Simulation summary

HSE06 predicts that magnesium metaborate (MgB2O4) (I4/m) has a calculated bandgap energy of 6.6 eV.
HSE06 predicts that ScGeF7 (P21/m) has a calculated bandgap energy of 7.9 eV.